Computed values

Na2S2O8 in P-1 by r2SCAN => mean phonon frequency (Na) 166 cm-1, mean phonon frequency (S) 674 cm-1, mean phonon frequency (O) 506 cm-1
Cs2ZnF4 in I4/mmm by r2SCAN shifted to the HSE06 gap => refractive index at long wavelengths 1.55, electronic permittivity 2.40, refractive index at 589 nm 1.56, birefringence at long wavelengths 0.002, birefringence at 589 nm 0.002, Abbe number 81
ZnCdSn3O8 in Cm by SOGGA (remark: doubtful) => hole mass (harmonic mean over directions) 2.197 m_e
YAl7N8 in Cm, Al antisite on the N site, Wyck. 2a, frac. coords. 0.7 0 0.01 by DD-RSH-CAM => transition level above valence band (0/-1) 3.58 eV, transition level below conduction band (0/-1) 1.65 eV, transition level above valence band (-1/-2) 4.06 eV, transition level below conduction band (-1/-2) 1.17 eV
NbRhIrZn in I-4m2 by r2SCAN => colour CIELAB (L*) 78, colour CIELAB (a*) 0.00, colour CIELAB (b*) -1, colour CIELAB (C*) 1
Fe7InN2 in Fm-3m, +1.5% biaxial strain in the (001) plane by PBEsol+DMFT => largest lasting moment of a d shell in the paramagnet 2.734 μB, largest instantaneous moment of a d shell 2.898 μB
CaIn2O4 in Pnma by r2SCAN => mean electron mass 0.29 electron masses
ZnZr6N3 in P2_1/m by r2SCAN => elastic constant (C46) -1.4 GPa
C2H5NaO6P2Zn in P21/c by r2SCAN+rVV10 => electrons per atom (filled shells, P 3p) 1.3, band centre from the valence band top (filled shells, P 3p) -4.90 eV, electrons per atom (filled shells, O 2p) 5.1, band centre from the valence band top (filled shells, O 2p) -2.60 eV
LiPr2(CN2)2F3 in C2/c by r2SCAN => electron density of states mass 1.3 m_e, effective density of conduction states at 300 K 3.9e+19 per cm³, distance to the next conduction band 0.58 eV, hole mass 5.4 m_e, hole density of states mass 8.0 m_e, effective density of valence states at 300 K 5.7e+20 per cm³
Cu2(PO4)F in C2/c by r2SCAN => bulk modulus 132 GPa
HfPtAl in P-62c by r2SCAN => density 12.82 g/cm³, energy above competing phases -78 meV/atom, cohesive energy 6.36 eV/atom, states at Fermi level 0.53 per eV per atom
Ba2FePtO6 in Fm-3m by r2SCAN+U => log moment slope with log volume 0.03, hydrostatic bulk modulus 162 GPa
Ba3Mg4Si4 in Immm by r2SCAN => mean Bader charge (Ba) 1.12 e, mean Bader charge (Mg) 1.44 e, mean Bader charge (Si) -2.28 e
SrAg2O4 in I4_1/a, p-type transport by r2SCAN with spin–orbit coupling (remark: The undoped crystal's own electrons and holes change the coefficient by 10 μV/K or more up to 10¹⁹ per cm³ at 900 K, and the second set's often at heavier doping and lower temperature too. Those values hang on the gap, and on giving electrons and holes the same relaxation time. r2SCAN usually makes a gap too narrow. HSE06 gives these bands a gap of 2.47 eV; The holes are so heavy that they may hop rather than move in bands, which the calculation assumes) => Seebeck coefficient at 300 K (doping 1e+18 per cm³) 789 μV/K, Seebeck coefficient at 300 K (doping 1e+19 per cm³) 591 μV/K, Seebeck coefficient at 300 K (doping 1e+20 per cm³) 392 μV/K, Seebeck coefficient at 300 K (doping 1e+21 per cm³) 194 μV/K
BiGa3(BO3)4 in R32 by r2SCAN => field gradient Vzz (Bi) -12.9 ×10²¹ V/m², field gradient's asymmetry (Bi) 0.00, quadrupole coupling size (Bi) 132 MHz, highest NQR line (Bi) 22.0 MHz, field gradient Vzz (Ga) -1.08 ×10²¹ V/m², field gradient's asymmetry (Ga) 0.76